Simulation summary

Task: estimate the GGA-PBEsol result for stannite-type Cu2GeTe4Zn.
Answer: unit-cell volume 425.5 Å³, number of formula units Z 2 and volume per atom 26.59 Å³

Q: What does SG4 give for Mo4Zr [I4/m]?
A: The unit-cell volume is 163.2 Å³ and the number of formula units Z is 2.

Q: What does SevenNet-0 (machine-learned potential) give for cadmium metastannate (CdSnO3) [C2/m]?
A: The unit-cell volume is 283.5 Å³ and the number of atoms in the cell is 20.

Q: What does r²SCAN give for Ge2HfN4 [P4122]?
A: The unit-cell volume is 310.0 Å³ and the number of formula units Z is 4.

Q: What does PET-OMat-S (machine-learned potential) give for CCa2Os2Si2 [C2/m]?
A: The unit-cell volume (14 atoms) is 246.1 Å³.

Q: What does GGA-PBEsol give for KPb2ScSe6 [Amm2]?
A: The unit-cell volume is 647.2 Å³, the number of atoms in the cell is 20 and the volume per atom is 32.36 Å³.

Task: estimate the GGA-PBEsol result for AuO6Sc3 [P-1].
Answer: unit-cell volume 113.0 Å³ and number of formula units Z 1

Q: What does r²SCAN give for AgCl2Li [P-4m2]?
A: The unit-cell volume is 92.96 Å³ and the number of formula units Z is 1.

Q: What does GFN1-xTB (tight binding) give for AsGa4NP2 [Pmm2]?
A: The unit-cell volume (8 atoms) is 161.6 Å³.

Task: estimate the PET-MAD-S 1.6 (machine-learned potential) result for BrN2ScV2 [P-6m2].
Answer: unit-cell volume (6 atoms) 77.24 Å³

Q: What does r²SCAN give for B4STaV2 [P-6m2]?
A: The unit-cell volume is 76.64 Å³ and the number of formula units Z is 1.

Task: estimate the rigid-ion Morse (force field) result for LiGdO2 [Pnma].
Answer: unit-cell volume 205.1 Å³ and number of formula units Z 4

Q: What does r²SCAN give for Sc3Se2Si [P-3m1]?
A: The unit-cell volume (Z = 1) is 123.8 Å³.

Task: estimate the r²SCAN result for HfMg3O5 [C2/m].
Answer: unit-cell volume (Z = 4) 398.5 Å³ and volume per atom 11.07 Å³

Q: What does r²SCAN give for CuAsTe [Pnma]?
A: The unit-cell volume is 296.7 Å³ and the number of formula units Z is 4.

Q: What does GGA-PBEsol give for Ca3Hg2P4 [C2/m]?
A: The unit-cell volume is 385.6 Å³ and the number of atoms in the cell is 18.

Task: estimate the r²SCAN result for W2Si [Fddd].
Answer: unit-cell volume 691.4 Å³ and number of atoms in the cell 48

Task: estimate the GGA-PBEsol result for LaPtGaN [P4/nmm].
Answer: unit-cell volume 137.9 Å³ and number of formula units Z 2

Task: estimate the rev-vdW-DF2 result for Li2TeS [Cm].
Answer: unit-cell volume 183.1 Å³, number of formula units Z 2 and volume per atom 22.89 Å³

Task: estimate the r²SCAN result for Ni2Sb2Tb [P4/nmm].
Answer: unit-cell volume (10 atoms) 191.8 Å³

Q: What does GGA-PBEsol give for LiCd2AlTe4 [I-42m]?
A: The unit-cell volume is 509.4 Å³, the number of formula units Z is 2 and the volume per atom is 31.84 Å³.

Task: estimate the PBE+D3(BJ) result for AlAs6B5 [Amm2].
Answer: unit-cell volume 451.6 Å³ and number of atoms in the cell 24

Task: estimate the r2SCAN+rVV10 result for LiNiSn [P63/mmc].
Answer: unit-cell volume 89.82 Å³ and number of atoms in the cell 6

Q: What does r²SCAN give for tetragonal CsN3 [I4/mcm]?
A: The unit-cell volume is 349.3 Å³ and the number of formula units Z is 4.